Calculations on a Hg antisite on the Cs site in CsLiHgS2 (space group Cmme) with DD-RSH-CAM yield a transition level above valence band (+1/-1) of 1.89 eV and a transition level below conduction band (+1/-1) of 2.52 eV.

With r²SCAN, we obtain for TaVN (space group P-3m1) a density of states within about 0.2 eV of the Fermi level of 0.587 states/eV per atom, a Drude plasma energy (mean over directions) of 4.371 eV, a Drude plasma energy (in the basal plane) of 4.426 eV, a Drude plasma energy (along c) of 4.259 eV, a resistivity times mean free path, ρλ (mean over directions) of 11.88 10⁻¹⁶ Ω m² and a resistivity times mean free path, ρλ (in the basal plane) of 11.35 10⁻¹⁶ Ω m².

Calculations on Ta4ZnC2S (space group P-6m2) with PBEsol yield a density of states within about 0.2 eV of the Fermi level of 0.440 states/eV per atom, a shear modulus (Hill average) of 117.9 GPa, a Young's modulus (Hill average) of 296.8 GPa, an elastic constant C11 of 369.1 GPa, an elastic constant C12 of 97.46 GPa and an elastic constant C13 of 156.0 GPa.

With HSE06+D3, we obtain for TiP2O6F2 (space group P-3) a calculated smallest direct gap of 4.695 eV.

Calculations on Nd2Zn5Sn (space group Cmcm) with r²SCAN yield a states at the Fermi level of 0.40 per eV per atom.

Calculations on interstitial H in Er2HfS5 (space group Pnma) (in the growth limit that most favours this defect) with r²SCAN with HSE06 band edges yield a formation energy with Fermi level at valence band top (charge +1) of 0.32 eV and a formation energy with Fermi level at valence band top (charge -1) of 3.31 eV.

Calculations on Rb2Cu2ScS4 (space group C2/m) with r²SCAN yield a states at the Fermi level of 0.33 per eV per atom.

With r²SCAN, we obtain for NaBiSn2S4 (space group Fmm2) an interband ε2 (3 eV) of 16 and an interband ε2 (5 eV) of 6.4.

With r²SCAN, we obtain for Ba4Rh3NbO12 (space group R-3m) a plasma frequency of 0.25 eV, a rms Fermi velocity of 0.87 ×10⁵ m/s, a resistivity times mean free path of 753 ×10⁻¹⁶ Ω m², a lowest plasma frequency of 0.20 eV, a highest plasma frequency of 0.32 eV and a resistivity times mean free path along best axis of 529 ×10⁻¹⁶ Ω m².

Experiment gives Na2MoO4 (Fd-3m) a = 9.12 Å (spinel). With PBE+D3, we obtain for spinel disodium molybdate a lattice constant a of 9.094 Å.

With r²SCAN+rVV10, we obtain for PrYbSe3 (space group Cmcm) (at a temperature of 300 K) a frequency below which heat is carried (50%) of 48 cm-1 and a frequency below which heat is carried (90%) of 123 cm-1.

With r²SCAN with HSE06 band edges, we obtain for an Al-on-Zn substitution in Ag2ZnIn2S5 (space group Cm) (in the growth limit that most favours this defect) a formation energy with Fermi level in mid gap of 0.16 eV.